Crystal; Symmetry; Theory; Bulk modulus [GPa]
MnGeO; P1, No. 1; r2SCAN; 65